{"compound": "VMoSi", "space_group": "P6̄2m", "method": "r²SCAN", "imaginary part of the dielectric constant due to interband transitions at 3 eV": 23, "imaginary part of the dielectric constant due to interband transitions at 5 eV": 11}
{"compound": "BaMnAlIn₂", "space_group": "P4/mmm", "method": "r²SCAN", "lowest optical-branch frequency at the BZ center (negative for an imaginary mode) [1/cm]": 69.05}
{"compound": "La₅TeS₄", "space_group": "Immm", "method": "r2SCAN+rVV10", "remark": "metallic, and in good metals electrons carry most of the heat", "K/G": 2.08, "speed of longitudinal sound waves [km/s]": 4.72, "transverse wave speed c_T [km/s]": 2.55, "Debye-averaged speed of sound [km/s]": 2.85, "T_D [K]": 283, "κ_ph,min [W/(m·K)]": 0.61}
{"compound": "C₁₄H₁₂CuN₈S₂", "space_group": "C2/c", "method": "HSE", "calculated minimum vertical gap between the valence and conduction bands [eV]": 3.25}
{"compound": "orthorhombic benzene (C₆H₆)", "method": "r2SCAN+rVV10", "electron effective mass along a [m_e]": 1.9, "electron effective mass along c [m_e]": 2.1, "electron effective mass along the b axis [m_e]": 2.5}
{"compound": "BaSrSnGe", "space_group": "C2", "method": "GGA-PBEsol", "density of states within about 0.4 eV of the Fermi energy [states/eV per atom]": 0.439}
{"compound": "Tl3Cu2F7", "space_group": "I4/mmm", "method": "r2SCAN+U", "hull distance [meV atom⁻¹]": 18, "density ρ [g/cm³]": 7.69, "heat of formation with spin-orbit effects included [eV atom⁻¹]": -1.869}
{"compound": "Li₂ScGaSe₄", "space_group": "I4̄", "method": "GGA-PBEsol", "bulk elastic modulus [GPa]": 35}
{"compound": "Sc₃MnC₃", "space_group": "Cmcm", "method": "r²SCAN", "Sc 3d orbital occupancy per atom": 1.7, "Mn 3d orbital occupancy per atom": 5.7, "Mn 3d-band center vs. E_F (occupied states) [eV]": -2.80, "C 2p orbital occupancy per atom": 3.4, "C 2p-band center vs. E_F (occupied states) [eV]": -2.86}
{"compound": "NaLiS", "space_group": "P4/nmm", "system": "T = 600 K", "method": "r²SCAN", "single-grain lattice thermal conductivity κ_l (a axis, 100 nm grain) [W/(m·K)]": 1.9, "b-axis κ_ph within one 100 nm crystallite [W/(m·K)]": 1.9, "lattice thermal conductivity along the c axis within a single 100 nm grain [W/(m·K)]": 1.5}
{"compound": "Cr₆NiRh₅", "space_group": "Immm", "method": "r²SCAN", "volume [Å^3/atom]": 13.3}
{"compound": "cubic antiperovskite MgNi₃C", "method": "LAK", "longitudinal sound velocity [km/s]": 6.44, "shear sound velocity [km/s]": 3.31, "T_D [K]": 487, "measured": "Debye temperature 287 K (cubic anti-perovskite)"}
{"compound": "GeSi7", "space_group": "P-43m", "system": "N on Ge's site, in the growth that favours it most", "method": "r2SCAN with HSE06 band edges", "formation energy ΔE_f with the Fermi level at the center of the bandgap [eV]": 3.69}
{"compound": "LaIrSi3", "space_group": "I4mm", "method": "r²SCAN", "real part ε_1 of the complex permittivity for 633 nm light": -1.5, "dielectric loss factor ε″ at 633 nm wavelength": 21}
{"compound": "L12 TaCo3", "space_group": "Pm-3m", "method": "r²SCAN", "electronic density of states at the Fermi level N(E_F) [per eV per atom]": 0.67}
{"compound": "WS₂/Cu₂WS₄ bilayer", "method": "r2SCAN+rVV10 with HSE06 band edges", "remark": "this method failed a lab check: barrier for holes", "barrier height for holes going from Cu₂WS₄ to WS₂ [eV]": -0.491}
{"compound": "theta-Al₂O₃", "space_group": "C2/m", "system": "Mg-for-Al substitution (Mg_Al), Wyckoff 4i, x = 0.34, y = 0, z = 0.18, growth conditions giving the defect its lowest formation energy", "method": "r2SCAN with HSE06 band edges", "remark": "further charges may be stable", "formation energy ΔE_f with the Fermi level at the center of the bandgap [eV]": 0.04}
{"compound": "HgGa₂O₄", "space_group": "Fd3̄m", "method": "r²SCAN", "E_form [eV atom⁻¹]": -1.56}
{"compound": "B20 PtAl", "space_group": "P2₁3", "system": "[110], [001] shear strain component = +2.25%", "method": "GGA-PBEsol", "remark": "without LO-TO splitting", "highest optical phonon frequency at Γ [1/cm]": 349}
{"compound": "AuSbTe₄", "space_group": "C2/m", "method": "HSE", "calculated band gap including spin-orbit coupling [eV]": 0.00}
{"compound": "amorphous Ge₅Si₇Te₆₁Se₂₇ (at.%)", "method": "r2SCAN+rVV10", "remark": "a learned potential made the glass; this method failed its lab check; its conductivities tend to be low", "k_AF (T = 100 K) [W/(m·K)]": 0.118, "k_AF (T = 150 K) [W/(m·K)]": 0.122, "k_AF (T = 200 K) [W/(m·K)]": 0.124, "k_AF (T = 250 K) [W/(m·K)]": 0.124, "k_AF (T = 400 K) [W/(m·K)]": 0.125, "k_AF (T = 500 K) [W/(m·K)]": 0.125}
{"compound": "HfFeB₄", "space_group": "Cmmm", "method": "r2SCAN with spin–orbit coupling", "anisotropy constant K [MJ/m³]": 0.10}
{"compound": "BaNb₂V₂O₁₁", "space_group": "R3̄m", "method": "HSE", "calculated minimum vertical gap between the valence and conduction bands [eV]": 3.58}
{"compound": "LiIn₃P₂Te₂", "space_group": "P4̄m2", "method": "GGA-PBEsol", "remark": "without LO-TO splitting", "highest optical phonon frequency at Γ [1/cm]": 359}